Computed values

compound & space group & method & net magnetic moment [μB per atom] \\
\hline
LiZr2O2 & R-3m & r2SCAN & 0.0 \\